DFT results

MACE-MPA-0 (machine-learned potential) predicts that the lanthanum tantalum arsenide LaTaAs2 [R-3m, no. 166] has a cell volume V (hexagonal axes, Z = 3) of 270.7 Å³ and a volume per atom of 22.56 Å³.
MACE-MPA-0 (machine-learned potential) predicts that TiAu2 intermetallic [I4/mmm, no. 139] has a cell volume V (6 atoms) of 103.3 Å³ and a volume per atom of 17.22 Å³.
DFT-LDA gives CdGeN2 (cadmium germanium nitride) [I-42d, no. 122] a cell volume V (16 atoms) of 204.9 Å³ and a volume per atom of 12.81 Å³.
GGA-PBEsol predicts that MnFeTa2O8 [Cm] has a cell volume V of 300.8 Å³ and a number of formula units Z of 2.
GGA-PBEsol predicts that the lead gallium zirconium oxide PbGa2ZrO6 [R32, no. 155] has a cell volume V (hexagonal axes, Z = 3) of 337.9 Å³ and a volume per atom of 11.26 Å³.
r²SCAN-L predicts that Ti3Cu intermetallic [Fm-3m, no. 225] (remark: doubtful: the cells may be in different spin or electronic states, so their differences needn't come from the stated change) has a cell volume V (Z = 4) of 255.3 Å³ and a volume per atom of 15.95 Å³.
DFT-LDA predicts that the yttrium cobalt antimonide YCo2Sb2 [I4/mmm, no. 139] has a cell volume V of 181.7 Å³ and a number of formula units Z of 2.
HSE predicts that the barium oxide BaO3 [Aea2, no. 41] has a cell volume V (Z = 4) of 272.0 Å³ and a volume per atom of 17.00 Å³.
HSEsol predicts that Cs2AgBiCl6 (cesium silver bismuth chloride) [P4/mmm, no. 123] has a cell volume V (Z = 1) of 311.2 Å³ and a volume per atom of 31.12 Å³.
r²SCAN gives the calcium lanthanum nickel arsenide CaLaNi2As2 [P-3m1, no. 164] a cell volume V of 119.4 Å³ and a number of atoms in the cell of 6.
TPSS predicts that Li2CdSnSe2Te2 [C2] has a cell volume V (Z = 2) of 477.5 Å³ and a volume per atom of 29.85 Å³.
GGA-PBEsol predicts that alpha-alane has a cell volume V (hexagonal axes) of 192.4 Å³, a number of formula units Z of 6 and a volume per atom of 8.016 Å³.
HSE gives the hafnium zirconium nitride Hf2ZrN4 [Pnma, no. 62] a cell volume V (28 atoms) of 340.5 Å³ and a volume per atom of 12.16 Å³.
r²SCAN+U+rVV10 predicts that NiGeTeO6 [P4_2nm, no. 102] has a cell volume V (18 atoms) of 183.2 Å³ and a volume per atom of 10.18 Å³.
GGA-PBE predicts that the holmium scandium manganese phosphide Ho3Sc3MnP4 [P6_3mc, no. 186] has a cell volume V (22 atoms) of 431.2 Å³.
PBEsol+SOC predicts that MgPtCuIn [F-43m] has a cell volume V of 256.1 Å³, a number of formula units Z of 4 and a volume per atom of 16.00 Å³.
SevenNet-0 (machine-learned potential) gives K2SrZn2Se3S [P-1, no. 2] a cell volume V of 513.2 Å³ and a number of atoms in the cell of 18.
AM05 gives TiRuAl intermetallic [Cmcm, no. 63] a cell volume V (12 atoms) of 178.9 Å³.
r²SCAN predicts that NiCuAl intermetallic [I4mm, no. 107] has a cell volume V of 70.51 Å³ and a number of formula units Z of 2.
r²SCAN predicts that the scandium lutetium aluminum selenide ScLuAl2Se6 [P2_1/c, no. 14] has a cell volume V (Z = 2) of 466.7 Å³.
r²SCAN predicts that the europium tungsten boride EuWB4 [Cmmm, no. 65] has a cell volume V of 261.8 Å³ and a number of formula units Z of 4.
PET-OMat-S (machine-learned potential) gives Fe3Al2Si4 [Cmcm] a cell volume V (36 atoms) of 450.1 Å³.
MS2 gives MgZrPdAl intermetallic [F-43m, no. 216] a cell volume V (16 atoms) of 283.5 Å³ and a volume per atom of 17.72 Å³.
mBEEF predicts that GdPd2Al3 intermetallic [P6/mmm, no. 191] has a cell volume V (6 atoms) of 104.7 Å³ and a volume per atom of 17.45 Å³.
PET-OMat-S+D3(BJ) (machine-learned potential) gives hexagonal yttria [P-3m1, no. 164] a cell volume V (5 atoms) of 67.29 Å³.
HSE06+D3(BJ) predicts that TeSeO4 [Pmc2_1, no. 26] has a cell volume V of 173.6 Å³, a number of formula units Z of 2 and a volume per atom of 14.47 Å³.
GGA-PBEsol predicts that HfNbCN [P3m1, no. 156] has a cell volume V (Z = 1) of 44.78 Å³.
GGA-PBEsol gives Th2Si(P2O7)3 [P-1] a cell volume V of 431.1 Å³, a number of formula units Z of 1 and a volume per atom of 14.37 Å³.
optB88-vdW gives Zr4HfRu intermetallic [P4/mmm, no. 123] a cell volume V (6 atoms) of 125.8 Å³ and a volume per atom of 20.96 Å³.
OFR2 gives Ti2Ag intermetallic [I4/mmm, no. 139] a cell volume V of 100.5 Å³, a number of formula units Z of 2 and a volume per atom of 16.75 Å³.
r²SCAN+rVV10 predicts that the barium beryllium iodide BaBeI4 [P4/nbm, no. 125] has a cell volume V of 471.8 Å³ and a number of formula units Z of 2.
r²SCAN predicts that Sc3Pt2Ag3 intermetallic [P-62m, no. 189] has a cell volume V of 150.8 Å³, a number of formula units Z of 1 and a volume per atom of 18.85 Å³.